r²SCAN run on LiMg2CoFeS5 (P3m1) finished: cell volume V (Z = 1) = 181.4 Å³, volume per atom = 18.14 Å³
r²SCAN run on diindium monoxide (Pn-3m) finished: cell volume V = 127.5 Å³, number of formula units Z = 2